Computed values

| Compound | Symmetry | Functional | Result |
|---|---|---|---|
| Al<sub>2</sub>YLuO<sub>6</sub> | Imm2 | r²SCAN+D3(BJ) | cell volume V (20 atoms) 198.4 Å³ |
| Cu<sub>2</sub>La<sub>6</sub>SiGeSe<sub>14</sub> | P3 | DFT (PBEsol) | unit cell volume 592.3 Å³; number of formula units Z 1; volume per atom 24.68 Å³ |